Calculated properties

With DFT (r2SCAN), we obtain for Cs3NaRe2N6 (space group Cc) a compression modulus of 23 GPa.
Calculations on RuRh₂Pt₆ (space group C2/m) with DFT (r2SCAN) yield a compression modulus of 259 GPa.
With hybrid DFT (HSE06), we obtain for RuPt4 (space group I4/m) a compression modulus of 294 GPa.
With DFT (r2SCAN), we obtain for BaHf₂O₅ (space group C2/m) a compression modulus of 131 GPa.
Calculations on Ba₂Au₄InSi₃ (space group P4̄m2) with DFT (r2SCAN) yield a compression modulus of 80 GPa.
Calculations on Ba₄Ta₂O₉ (space group P321) with DFT (r2SCAN) yield a compression modulus of 81 GPa.
Calculations on Y₄Te₃Se₂S₂ (space group C2/m) with r²SCAN+rVV10 yield a compression modulus of 53 GPa.
Calculations on Li₂Nb₅C₃ (space group R3̄m) with r²SCAN+rVV10 yield a compression modulus of 95 GPa.
Calculations on Y2Au5P2 (space group P4/mmm) with DFT (PBEsol) yield a compression modulus of 121 GPa.
With MACE-MPA-0 (machine-learned potential), we obtain for Pt₃CuAl₂ (space group P3m1) a compression modulus of 165 GPa.
With DFT (r2SCAN), we obtain for La₅PdGa₄ (space group P4/mmm) a compression modulus of 58 GPa.
With PET-OMAD-S (machine-learned potential), we obtain for SrZn₂SiAs (space group I4mm) a compression modulus of 61 GPa.
With PET-OMAD-S (machine-learned potential), we obtain for In₃Ga₂P₄Sb (space group Cm) a compression modulus of 63 GPa.
With DFT (PBEsol), we obtain for Hg₃SnPb₂As₃Sb₃ (space group Cm) a compression modulus of 43 GPa.
With DFT (r2SCAN), we obtain for Li₂Lu₂Y₄N₇ (space group R3̄m) a compression modulus of 150 GPa.
Calculations on WRh (space group Pmma) with DFT (r2SCAN) yield a compression modulus of 313 GPa.